{"compound": "Ti3Pd2Sn3", "space_group": "P-62m", "method": "HSE", "calculated energy gap [eV]": 0.00}
{"compound": "LiAg2LaCl6", "space_group": "#146", "method": "HSE", "calculated lowest direct bandgap [eV]": 4.35, "calculated SOC-corrected band gap [eV]": 4.30}
{"compound": "Nb4InSiC2", "space_group": "P-6m2", "method": "r²SCAN", "per-atom electron population of the occupied Nb(4d) states": 4.1, "band center ε_4d − E_F of occupied Nb states [eV]": -3.22, "per-atom electron population of the occupied In(5s) states": 1.1, "band center ε_5s − E_F of occupied In states [eV]": -5.97, "per-atom electron population of the occupied In(5p) states": 2.1, "band center ε_5p − E_F of occupied In states [eV]": -3.21}
{"compound": "ZrO2 glass", "system": "Fe incorporated on the Zr site, averaged over sites", "method": "HSE", "remark": "this method missed its lab check; a learned potential made the glass", "vertical level position in the gap measured from E_V, charge change 0 to -1 [eV]": 2.38, "unrelaxed charge transition level, energy below E_CBM, 0 → -1 in the 0 geometry [eV]": 2.83, "vertical level position in the gap measured from E_V, charge change -1 to 0 [eV]": 0.17, "unrelaxed charge transition level, energy below E_CBM, -1 → 0 in the -1 geometry [eV]": 5.02}
{"compound": "C5H16N2O11S2U", "space_group": "#2", "method": "r2SCAN+rVV10", "energy separation ΔE to the next valence band [eV]": 0.01}
{"compound": "HgCd2Se2S", "space_group": "Cmc21", "system": "holes", "method": "HSE06 with spin–orbit coupling", "absolute Seebeck coefficient S(T = 300 K) at doping level N = 1e+18 cm⁻³ [μV K⁻¹]": 502, "absolute Seebeck coefficient S(T = 300 K) at doping level N = 1e+19 cm⁻³ [μV K⁻¹]": 309, "absolute Seebeck coefficient S(T = 300 K) at doping level N = 1e+20 cm⁻³ [μV K⁻¹]": 138, "absolute Seebeck coefficient S(T = 300 K) at doping level N = 1e+21 cm⁻³ [μV K⁻¹]": 50}
{"compound": "alpha-bismuth tetratitanate", "system": "O monovacancy, Wyckoff site 8f, x = 0.18, y = 0.26, z = 0.72, optimal growth conditions for forming this defect", "method": "r2SCAN with HSE06 band edges", "remark": "further charges may be stable", "formation energy in the +2 charge state with the Fermi level at the valence band maximum [eV]": -3.85, "formation energy in the +1 charge state with the Fermi level at the valence band maximum [eV]": -0.81, "formation energy in the 0 charge state with the Fermi level at the valence band maximum [eV]": 1.51}
{"compound": "B1 NdTe (100) on top of cubic ScPd3 (100)", "method": "r2SCAN+rVV10", "ideal work of separation [J m-2]": 2.35, "minimum atom–atom distance between film and substrate [Å]": 2.58, "contact potential difference (CPD) [eV]": -1.47}
{"compound": "BiSc(BO3)2", "space_group": "#148", "system": "F incorporated on the O sublattice, growth conditions most conducive to defect formation", "method": "r2SCAN with HSE06 band edges", "remark": "further charges may be stable", "formation energy in the +1 charge state with the Fermi level at the valence band maximum [eV]": -1.30}
{"compound": "Sr2PaScAs4", "space_group": "#10", "method": "r2SCAN+rVV10", "mean atomic volume [Å^3/atom]": 26.4}
{"compound": "Be2SnSiPAs3", "space_group": "#1", "method": "GGA-PBEsol", "mean atomic volume [Å^3/atom]": 19.7}
{"compound": "AuCrS4", "space_group": "#10", "method": "r²SCAN", "effective mass of electrons along the crystallographic b axis [m0]": 0.32, "electron effective mass along [10−1] [m0]": 0.37, "m_e* at 21° from [101] [m0]": 6.3}